{"formula": "MoRu3", "sg": "P-6m2", "xc": "DFT-r2SCAN", "shear modulus [GPa]": 151, "Young's modulus [GPa]": 391, "Poisson ratio": 0.29, "density [g/cm³]": 11.8, "hydrostatic bulk modulus [GPa]": 315, "universal anisotropy index": 0.07}
{"formula": "Mg2In2Se5", "sg": "P-3m1", "xc": "r2SCAN+rVV10", "shear modulus [GPa]": 18, "Young's modulus [GPa]": 46}
{"formula": "K2Hf(PO4)2", "sg": "P-3", "xc": "DFT-r2SCAN", "shear modulus [GPa]": 25.8, "Young's modulus [GPa]": 64.8, "Poisson ratio": 0.26, "density [g/cm³]": 3.57, "hydrostatic bulk modulus [GPa]": 42.3, "universal anisotropy index": 1.0}
{"formula": "normal spinel Mg2TiO4", "xc": "DFT-PBEsol", "shear modulus [GPa]": 82, "Young's modulus [GPa]": 211}
{"formula": "ScCuIn2", "sg": "Cmcm", "xc": "DFT-r2SCAN", "shear modulus [GPa]": 41.5, "Young's modulus [GPa]": 107, "Poisson ratio": 0.29, "density [g/cm³]": 7.12, "hydrostatic bulk modulus [GPa]": 84.8, "universal anisotropy index": 0.72}
{"formula": "SbOCl", "sg": "R-3", "xc": "r2SCAN+rVV10", "shear modulus [GPa]": 5, "Young's modulus [GPa]": 14}
{"formula": "Y2Ga4Al3", "sg": "Cmce", "xc": "DFT-r2SCAN", "shear modulus [GPa]": 48.7, "Young's modulus [GPa]": 122, "Poisson ratio": 0.25, "density [g/cm³]": 5.23, "hydrostatic bulk modulus [GPa]": 82.0, "universal anisotropy index": 0.11}
{"formula": "Na2SiO3", "sg": "Cmc21", "xc": "r2SCAN+rVV10", "shear modulus [GPa]": 37, "Young's modulus [GPa]": 95}
{"formula": "ZrSn2O4", "sg": "I4/mmm", "xc": "r2SCAN+rVV10", "shear modulus [GPa]": 54, "Young's modulus [GPa]": 130}
{"formula": "BaZnFeF7", "sg": "P21/c", "xc": "r2SCAN+U", "shear modulus [GPa]": 29.6, "Young's modulus [GPa]": 77.0, "Poisson ratio": 0.30, "density [g/cm³]": 4.93, "hydrostatic bulk modulus [GPa]": 64.6, "universal anisotropy index": 0.44}
{"formula": "Y3RhIr2Sn3", "sg": "P-62m", "xc": "DFT-r2SCAN", "shear modulus [GPa]": 51.6, "Young's modulus [GPa]": 136, "Poisson ratio": 0.32, "density [g/cm³]": 9.77, "hydrostatic bulk modulus [GPa]": 124, "universal anisotropy index": 0.69}
{"formula": "Zr4SiC2As", "sg": "P-6m2", "xc": "DFT-r2SCAN", "shear modulus [GPa]": 99.7, "Young's modulus [GPa]": 248, "Poisson ratio": 0.24, "density [g/cm³]": 6.24, "hydrostatic bulk modulus [GPa]": 162, "universal anisotropy index": 0.22}
{"formula": "KHg2", "sg": "Imma", "observed": "density 7.95 g/cm³ (α, KHg2 type, orthorhombic)", "xc": "DFT-r2SCAN", "shear modulus [GPa]": 6.0, "Young's modulus [GPa]": 15.9, "Poisson ratio": 0.34, "density [g/cm³]": 7.67, "hydrostatic bulk modulus [GPa]": 15.8, "universal anisotropy index": 0.78}
{"formula": "Nb5Se2S2", "sg": "C2/m", "xc": "DFT-r2SCAN", "shear modulus [GPa]": 64.5, "Young's modulus [GPa]": 166, "Poisson ratio": 0.29, "density [g/cm³]": 7.02, "hydrostatic bulk modulus [GPa]": 130, "universal anisotropy index": 1.0}
{"formula": "Nb2VC2", "sg": "R-3m", "xc": "DFT-r2SCAN", "shear modulus [GPa]": 143, "Young's modulus [GPa]": 360}
{"formula": "FeIr4", "sg": "I4/m", "xc": "DFT-r2SCAN", "shear modulus [GPa]": 177, "Young's modulus [GPa]": 449, "Poisson ratio": 0.27, "density [g/cm³]": 19.8, "hydrostatic bulk modulus [GPa]": 320, "universal anisotropy index": 0.44}